{"compound": "monoclinic PbS", "space_group": "P2₁/m, No. 11", "method": "GGA-PBE", "total spin moment per formula unit [μB]": 0.00}